DFT results

SiO₂ (ATS topology) at T = 270 K and p = 2 bar, 20% Xe in Kr, emptied to 0.02 bar
functional: VASP (PBE-D3)
deliverable capacity: 1.16 mmol/g
percentage released: 50.3 %